Simulation summary

monoclinic PbSn<sub>2</sub>ZnTe<sub>4</sub> [C2/m, No. 12], with the lattice vectors of CdSn<sub>2</sub>ZnTe<sub>4</sub> | r2SCAN+SOC | density of states within about 0.2 eV of the Fermi level 0.188 states/eV per atom
Ni2Ag2In5Bi [P3m1], +3% biaxial strain in the (0001) plane | AM05 | density of states within about 0.2 eV of the Fermi level 0.457 states/eV per atom
HfTaNiSi3 [Amm2] | PBEsol | density of states within about 0.2 eV of the Fermi level 0.490 states/eV per atom | shear modulus (Hill average) 77.74 GPa | Young's modulus (Hill average) 200.6 GPa | Poisson's ratio (Hill average) 0.290 | longitudinal speed of sound in a polycrystal 5.316 km/s | transverse speed of sound in a polycrystal 2.892 km/s
Ca2AuIn [P4/mmm] | PBEsol | density of states within about 0.2 eV of the Fermi level 0.583 states/eV per atom
cubic La<sub>2</sub>AuGe [Fm-3m, No. 225], with the lattice vectors of La<sub>2</sub>ZnGe | r2SCAN | density of states within about 0.2 eV of the Fermi level 1.191 states/eV per atom | mean Fermi velocity 2.479 10⁵ m/s | Drude plasma energy (mean over directions) 3.240 eV | resistivity times mean free path, ρλ (mean over directions) 13.07 10⁻¹⁶ Ω m²
rhombohedral CdAg<sub>4</sub>As<sub>2</sub> [R-3m, No. 166] | PBEsol | density of states within about 0.2 eV of the Fermi level 0.210 states/eV per atom
(010) monoclinic W<sub>2</sub>Mo<sub>2</sub>Co surface [Cm, No. 8], film thickness 9.4 Å | PBEsol (remark: doubtful) | density of states within about 0.2 eV of the Fermi level 0.933 states/eV per atom | spin polarisation near the Fermi level 0.54 % | largest spin moment on one atom 1.063 μB
orthorhombic CaLaPdCu [Amm2, No. 38] | r2SCAN | density of states within about 0.2 eV of the Fermi level 0.657 states/eV per atom | mean Fermi velocity 4.002 10⁵ m/s | Drude plasma energy (mean over directions) 3.801 eV | resistivity times mean free path, ρλ (mean over directions) 16.13 10⁻¹⁶ Ω m²
LaPt2Ga [R-3m] | vdW-DF2 | density of states within about 0.2 eV of the Fermi level 0.540 states/eV per atom | mean Fermi velocity 5.605 10⁵ m/s
CaAuCdGe2 [I-4m2] | TM | density of states within about 0.2 eV of the Fermi level 0.208 states/eV per atom
cubic TiMn<sub>2</sub>Ga [Fm-3m, No. 225] | r2SCAN+rVV10 (remark: doubtful) | density of states within about 0.2 eV of the Fermi level 0.721 states/eV per atom | mean Fermi velocity 4.092 10⁵ m/s | spin polarisation near the Fermi level -24.77 % | largest spin moment on one atom 3.186 μB
trigonal TaWSe<sub>3</sub>Te [P3m1, No. 156], +1.5% isotropic strain within the (0001) plane | HSE06 | density of states within about 0.2 eV of the Fermi level 0.376 states/eV per atom
PdNi3 [R-3m], (10-10) surface, 4.4 Å film | HSE06 | density of states within about 0.2 eV of the Fermi level 0.251 states/eV per atom | spin polarisation near the Fermi level -13.48 % | largest spin moment on one atom 1.272 μB
trigonal HfZrSe<sub>2</sub>Te<sub>2</sub> [P-3m1, No. 164] | r2SCAN+D3(BJ) | density of states within about 0.2 eV of the Fermi level 0.212 states/eV per atom
orthorhombic Pt<sub>4</sub>NiAl<sub>2</sub>Co<sub>3</sub> [Amm2, No. 38] | HSE06 | density of states within about 0.2 eV of the Fermi level 0.202 states/eV per atom | spin polarisation near the Fermi level -6.60 % | largest spin moment on one atom 2.308 μB
rhombohedral CaZn<sub>2</sub>Al [R-3m, No. 166], with the lattice vectors of CaCu<sub>2</sub>Al | r2SCAN | density of states within about 0.2 eV of the Fermi level 0.397 states/eV per atom | mean Fermi velocity 7.449 10⁵ m/s | Drude plasma energy (mean over directions) 5.984 eV | Drude plasma energy (in the basal plane) 6.417 eV | Drude plasma energy (along c) 5.005 eV | resistivity times mean free path, ρλ (mean over directions) 11.60 10⁻¹⁶ Ω m²
tetragonal CoPt<sub>2</sub>Pd<sub>2</sub> [I4/mmm, No. 139], at 15 GPa | PBEsol | density of states within about 0.2 eV of the Fermi level 1.276 states/eV per atom | spin polarisation near the Fermi level -9.47 % | largest spin moment on one atom 1.862 μB | magnetocrystalline anisotropy (positive for an easy axis) 0.787 meV/atom | magnetocrystalline anisotropy per volume (positive for an easy axis) 9.523 MJ/m³ | orbital moment of the most magnetic element 0.051 μB
cubic Mn<sub>7</sub>Ni [Im-3m, No. 229] | r2SCAN | density of states within about 0.2 eV of the Fermi level 0.645 states/eV per atom | spin polarisation near the Fermi level -50.25 % | largest spin moment on one atom 3.739 μB
Ta4SnC2P, (11-20) film, about 8 Å thick (on the ordered crystal's own axes), with Si for the outermost Sn | PBEsol | density of states within about 0.2 eV of the Fermi level 0.614 states/eV per atom
hexagonal Cu<sub>2</sub>Zn<sub>4</sub>AlSi [P-6m2, No. 187] | r2SCAN | density of states within about 0.2 eV of the Fermi level 0.271 states/eV per atom
(110) tetragonal Hf<sub>2</sub>TiNi surface [P4/mmm, No. 123], film thickness 8.8 Å | r2SCAN+rVV10 | density of states within about 0.2 eV of the Fermi level 1.161 states/eV per atom
(100) tetragonal Ag<sub>2</sub>CuSnTe<sub>4</sub> surface [I-42m, No. 121], film thickness 15.3 Å | LDA | density of states within about 0.2 eV of the Fermi level 0.417 states/eV per atom
tetragonal TaPd<sub>3</sub> [I4/mmm, No. 139], with the lattice vectors of TaNi<sub>3</sub> | SCAN | density of states within about 0.2 eV of the Fermi level 0.262 states/eV per atom | mean Fermi velocity 6.692 10⁵ m/s
tetragonal AuAgCu [I4mm, No. 107] | AM05 | density of states within about 0.2 eV of the Fermi level 0.272 states/eV per atom | mean Fermi velocity 11.34 10⁵ m/s | Drude plasma energy (mean over directions) 8.642 eV | Drude plasma energy (in the basal plane) 8.809 eV | Drude plasma energy (along c) 8.298 eV | resistivity times mean free path, ρλ (mean over directions) 8.235 10⁻¹⁶ Ω m²
CaGa3Al [I4mm], at 8 GPa | AM05 | density of states within about 0.2 eV of the Fermi level 0.176 states/eV per atom
Ti5In2Sb [I4/mmm], (100) surface, 8.3 Å film | HSE06 | density of states within about 0.2 eV of the Fermi level 0.575 states/eV per atom
tetragonal CuAl<sub>8</sub> [I4/mmm, No. 139], +2% isotropic strain within the (001) plane | HSE06 | density of states within about 0.2 eV of the Fermi level 0.300 states/eV per atom | mean in-plane stress, positive in tension 3.161 GPa
(010) orthorhombic La<sub>2</sub>NiGaSi<sub>2</sub> surface [Imm2, No. 44], film thickness 8.4 Å | rMS-RPBEl | density of states within about 0.2 eV of the Fermi level 0.549 states/eV per atom
Ni3In2Ge [P6/mmm], -1.6% biaxial strain in the (11-20) plane | TM | density of states within about 0.2 eV of the Fermi level 0.547 states/eV per atom
Sc4Fe [I4/m] | WC | density of states within about 0.2 eV of the Fermi level 1.039 states/eV per atom
tetragonal Mg<sub>2</sub>ScCu [I4/mmm, No. 139] | HSE06 | density of states within about 0.2 eV of the Fermi level 0.583 states/eV per atom
(110) tetragonal WRu<sub>2</sub>Si surface [P4/mmm, No. 123], film thickness 8.1 Å | PBEsol | density of states within about 0.2 eV of the Fermi level 0.772 states/eV per atom